Computed values

r²SCAN+rVV10 gives cubic Mg3P2(110) covered by hexagonal Sr(10-11) a shortest distance across of 2.90 Å and an interface dipole of -1.14 eV.
r²SCAN gives glassy B22Ni50Ti28 (remark: a learned potential made the glass) a Kubo-Greenwood resistivity at 300 K of 210 μΩ cm.
HSE06 + spin-orbit coupling predicts that holes in PbSbF7 (P-1, #2) has a highest power factor over relaxation time (300 K) of 5.7 ×10¹⁰ W/(m K² s), a highest power factor over relaxation time (600 K) of 8.8 ×10¹⁰ W/(m K² s) and a highest power factor over relaxation time (900 K) of 12 ×10¹⁰ W/(m K² s).
r²SCAN+DMFT at 600 K with a fixed double counting, paramagnetic predicts that ScHf7NiPd9Sn8 (R3m, #160) (double counting: fixed, bands: r2scan, kelvin: 600) has a paramagnet's gap by DMFT of 0.0 eV, a mass enhancement by DMFT of 1.06, an electronic heat capacity coefficient γ by DMFT, per formula unit of 23.8 mJ/(mol K²), a paramagnet's largest lasting local moment along one axis by DMFT of 0.14 μB and a largest instantaneous local moment along one axis by DMFT of 0.91 μB.
r²SCAN predicts that Co3NiSb12 (R-3, #148) has a bulk modulus of 88 GPa.
r²SCAN+U gives NiTi2(PO4)3 (R-3c, #167) an energy of formation of -2.63 eV/atom.
GGA-PBEsol gives Rh3CuAl4 (P4/mmm, #123) a density of states within about 0.2 eV of the Fermi level of 0.227 states/eV per atom.
r²SCAN predicts that the (20-21) facet of Sc3Os3Ge2B (P-6, #174) has a surface energy of 2.03 J/m2.
LDA gives Na2TeF6 (P-31m, #162) (P-31m order with 33% unlike pairs) a volume of 11.9 Å³/atom.
r²SCAN+rVV10 with HSE06 band edges gives orthorhombic BiInO3(100) with a tetragonal Si3Ge(210) [diamond structure (310)] overlayer a valence offset (film less substrate) of 2.48 eV.
r²SCAN predicts that ScCo2ZnGe2 (P-3m1, #164) has an energy of formation of -0.34 eV/atom.
HSE predicts that (NH4)2Rb3Al4TaF22 (P1, #1) has a volume of 12.6 Å³/atom.
r²SCAN predicts that Al10Si2O19 (Pm, #6) (remark: signs depend on the cell's orientation) has a piezoelectric stress coefficient (e11) of 0.12 C/m², a piezoelectric stress coefficient (e12) of 0.06 C/m², a piezoelectric stress coefficient (e13) of -0.09 C/m², a piezoelectric stress coefficient (e15) of 0.00 C/m², a piezoelectric stress coefficient (e24) of -0.16 C/m² and a piezoelectric stress coefficient (e26) of 0.07 C/m².
r²SCAN predicts that CoNi12Sb3 (P4/mmm, #123) has a states at the Fermi level per eV per atom of its element (Co 3d) of 1.70, a states at the Fermi level per eV per atom of its element (Ni 3d) of 0.85, a states at the Fermi level per eV per atom of its element (Sb 5s) of 0.018 and a states at the Fermi level per eV per atom of its element (Sb 5p) of 0.37.
r²SCAN gives Hf3Mn2In3 (P-62m, #189) a resistivity times mean free path along worst axis of 35.8 ×10⁻¹⁶ Ω m² and a spin polarisation of current of 33 %.
r²SCAN + spin-orbit coupling gives TlAlSe2 (I4/mcm, #140) (remark: The undoped crystal's own electrons and holes change the coefficient by 10 μV/K or more up to 10¹⁸ per cm³ at 600 K and up to 10¹⁹ at 900 K, and the second set's often at heavier doping and lower temperature too. Those values hang on the gap, and on giving electrons and holes the same relaxation time. r2SCAN usually makes a gap too narrow. HSE06 gives these bands a gap of 0.79 eV) a undoped conductivity over relaxation time (600 K) of 0.011 ×10¹⁸ per Ω m s and a undoped conductivity over relaxation time (900 K) of 0.15 ×10¹⁸ per Ω m s.
r²SCAN predicts that baddeleyite-type niobium oxynitride (P21/c, #14) has a mean Bader charge (Nb) of 2.67 e, a mean Bader charge (O) of -1.20 e and a mean Bader charge (N) of -1.47 e.
r²SCAN gives BaAgZnIn2 (Imm2, #44) an interband ε2 (0.5 eV) of 48, an interband ε2 (0.75 eV) of 30, an interband ε2 (1 eV) of 26, an interband ε2 (1.25 eV) of 28, an interband ε2 (1.5 eV) of 20 and an interband ε2 (2 eV) of 23.
r²SCAN+rVV10 gives Nb3SeBr7 (P3m1) (at 300 K) a median speed (heat carriers along the worst direction) of 1.2 km/s and a median lifetime (heat carriers along the worst direction) of 28 ps.
r²SCAN gives the (110) surface of La3Si2 (P4/mbm) (ending in half a plane of La over La) an outer atoms move out from slab middle (La) of -0.12 Å.
SCAN predicts that KRbCdSnCl6 (R3, #146) has a calculated band gap of 2.58 eV.
r²SCAN predicts that Ag3GaAl2 (Pmmn, #59) has a colour CIELAB (L*) of 88, a colour CIELAB (a*) of -1, a colour CIELAB (b*) of -2 and a colour CIELAB (C*) of 2.
r²SCAN gives La2Rh4AuSn3 (P-4m2, #115) a width of hyperbolic range of 0.00 eV and a mean interband ε2 from 800 to 2500 nm of 37.
r²SCAN gives MgNiIn (Pnma) a states at the Fermi level per eV per atom of its element (Ni 3d) of 0.44, a states at the Fermi level per eV per atom of its element (In 5s) of 0.064 and a states at the Fermi level per eV per atom of its element (In 5p) of 0.52.
WC gives KRbHgTe (F-43m, #216) an elastic constant C44 of 12.26 GPa, a Poisson's ratio (Hill average) of 0.256, a longitudinal speed of sound in a polycrystal of 2.354 km/s, a transverse speed of sound in a polycrystal of 1.349 km/s and an elastic Debye temperature of 135.0 K.
GGA-PBEsol gives RbK2I3 (P-3m1) an elastic constant C13 of 9.64 GPa, an elastic constant C33 of 16.22 GPa, an elastic constant C44 of 9.60 GPa, a Poisson's ratio (Hill average) of 0.288, a longitudinal speed of sound in a polycrystal of 2.409 km/s and a transverse speed of sound in a polycrystal of 1.315 km/s.
r²SCAN predicts that Cu2Mg3(AsO4)3 (C2/c, #15) has an energy above hull of 0.0 meV/atom, a cohesive energy of 4.61 eV/atom and a density of 4.32 g/cm³.
r²SCAN gives A-type praseodymium(III) oxide (P-3m1, #164) a mean Bader basin volume (Pr) of 17.6 Å³ and a mean Bader basin volume (O) of 14.9 Å³.
DD-RSH-CAM gives O on N's site in Ta3N5 (Cmcm) (site 8f at 0 0.05 0.12) (remark: further charges may be stable) a transition level above valence band (+1/0) of 2.35 eV and a transition level below conduction band (+1/0) of 0.00 eV.
r²SCAN gives Ca2Pd2Ga (Immm, #71) a reflectance (450 nm) of 46 %, a reflectance (550 nm) of 57 %, a reflectance (633 nm) of 58 % and a reflectance (650 nm) of 59 %.
r²SCAN predicts that Sr2PdAuN (P4/mmm, #123) has a colour CIELAB (L*) of 67, a colour CIELAB (a*) of 7, a colour CIELAB (b*) of -3 and a colour CIELAB (C*) of 7.
HSE predicts that Ba5Nb2O9(O2) (C2/c, #15) has a calculated band gap of 4.23 eV.